DFT results

r²SCAN run on orthorhombic Ti2Zn3Al3 [Pmmm] finished: unit cell volume = 119.2 Å³, number of atoms in the cell = 8
PET-MAD-S 1.6+D3(BJ) (machine-learned potential) run on MgTe [R-3m] finished: unit cell volume (hexagonal axes) = 387.6 Å³, number of atoms in the cell = 12